| Crystal | Symmetry | Theory | Result |
|---|---|---|---|
| tetragonal Sr₄YSe₅ | I4/m | r²SCAN+rVV10 | field gradient Vzz (Sr) 1.90 ×10²¹ V/m²; field gradient's asymmetry (Sr) 0.06; quadrupole coupling size (Sr) 14.0 MHz; highest NQR line (Sr) 2.34 MHz; field gradient Vzz (Y) 4.76 ×10²¹ V/m²; field gradient's asymmetry (Y) 0.00 |
| tetragonal LaCeCu₂Bi₂Sb₂ | P4mm | r²SCAN+rVV10 | field gradient Vzz (La) 1.12 ×10²¹ V/m²; field gradient's asymmetry (La) 0.00; quadrupole coupling size (La) 5.56 MHz; highest NQR line (La) 1.19 MHz; field gradient Vzz (Cu) -0.43 ×10²¹ V/m²; field gradient's asymmetry (Cu) 0.05 |
| orthorhombic YRh₂Si₄ | Pnma | r2SCAN meta-GGA | field gradient Vzz (Y) 3.68 ×10²¹ V/m²; field gradient's asymmetry (Y) 0.10 |
| Mn2ScO5 | Pbam | r²SCAN+U | field gradient Vzz (Sc) -3.95 ×10²¹ V/m²; field gradient's asymmetry (Sc) 0.66; quadrupole coupling size (Sc) 21.0 MHz; highest NQR line (Sc) 4.30 MHz |